{"formula": "Mg3Y3AuAgCu", "sg": "P3", "xc": "BEEF-vdW", "average DOS within approximately ±0.4 eV of the Fermi level [states/eV per atom]": 0.812}
{"formula": "trigonal Sn3TiS7Te", "sg": "P3m1", "xc": "rVV10", "average DOS within approximately ±0.4 eV of the Fermi level [states/eV per atom]": 0.220, "GH [GPa]": 19.71, "E_VRH [GPa]": 50.04, "elastic modulus C11 [GPa]": 109.8, "elastic modulus C12 [GPa]": 33.75, "elastic modulus C13 [GPa]": 15.60}
{"formula": "trigonal PtAgF6", "sg": "P-31c", "xc": "DFT-PBEsol", "average DOS within approximately ±0.4 eV of the Fermi level [states/eV per atom]": 0.775, "total energy with respect to the R-3 structure [meV/atom]": 6.22}
{"formula": "orthorhombic Sr5Pt2Sn", "sg": "Fmmm", "case": "Zn_Pt defect, 1/8 substitution", "xc": "DFT-r2SCAN", "average DOS within approximately ±0.4 eV of the Fermi level [states/eV per atom]": 0.566}
{"formula": "cubic Sr3AlO", "sg": "Pm-3m", "xc": "DFT-HSE06", "average DOS within approximately ±0.4 eV of the Fermi level [states/eV per atom]": 0.584}
{"formula": "orthorhombic TaWSe4", "sg": "Pmma", "case": "V_Se⁰ defect (next to 2 Ta and 1 W), supercell size: 24 atoms", "xc": "HISS", "remark": "doubtful: the average over energy may be far from the value at the Fermi level itself, and can even change the other way", "average DOS within approximately ±0.4 eV of the Fermi level [states/eV per atom]": 0.112}
{"formula": "monoclinic FeCoAs4", "sg": "P2/m", "case": "V_Co⁰ defect, supercell size: 24 atoms", "xc": "DFT-PBEsol", "average DOS within approximately ±0.4 eV of the Fermi level [states/eV per atom]": 0.398, "spin polarisation in the vicinity of the Fermi level [%]": 6.10, "net spin magnetic moment per cell [μ_B]": 1.308, "largest on-site spin moment [μ_B]": 0.647}
{"formula": "Ni4In5Sn3", "sg": "P-43m", "xc": "SOGGA", "average DOS within approximately ±0.4 eV of the Fermi level [states/eV per atom]": 0.357}
{"formula": "monoclinic LaYIr2AlGa2", "sg": "Cm", "case": "2/2 superlattice", "xc": "DFT-r2SCAN", "average DOS within approximately ±0.4 eV of the Fermi level [states/eV per atom]": 0.473}
{"formula": "tetragonal Ti2MnPt2PdAl2", "sg": "P-4m2", "case": "V_Pt⁰ defect (next to 4 Al, 4 Mn and 4 Ti), supercell size: 32 atoms", "xc": "DFT-HSE06", "average DOS within approximately ±0.4 eV of the Fermi level [states/eV per atom]": 0.343}
{"formula": "V4In2CN", "sg": "P-3m1", "case": "P substituting for N, 1 in 4", "xc": "HSE12s", "remark": "doubtful: the cells may differ in a second way, such as a distortion that only some of them made, so their differences needn't come from the stated change", "average DOS within approximately ±0.4 eV of the Fermi level [states/eV per atom]": 0.501}
{"formula": "Ag3BiTe4", "sg": "C2/m", "case": "neutral Te vacancy (next to 4 Ag and 2 Bi), 24-atom cell", "xc": "DFT-PBEsol", "average DOS within approximately ±0.4 eV of the Fermi level [states/eV per atom]": 0.391}
{"formula": "cubic Ti3Bi", "sg": "Pm-3n", "case": "V_Ti⁰ defect, supercell size: 32 atoms", "xc": "DFT-PBEsol", "average DOS within approximately ±0.4 eV of the Fermi level [states/eV per atom]": 1.445}
{"formula": "TiRh3", "sg": "Pm-3m", "xc": "DFT (LDA)", "average DOS within approximately ±0.4 eV of the Fermi level [states/eV per atom]": 0.923}
{"formula": "Ca2LaAl9", "sg": "R-3m", "xc": "DFT-HSE06", "average DOS within approximately ±0.4 eV of the Fermi level [states/eV per atom]": 0.366}
{"formula": "tetragonal W2Mo2Si7Ge", "sg": "I4mm", "case": "at 1.5 gigapascals", "xc": "DFT-PBEsol", "average DOS within approximately ±0.4 eV of the Fermi level [states/eV per atom]": 0.137}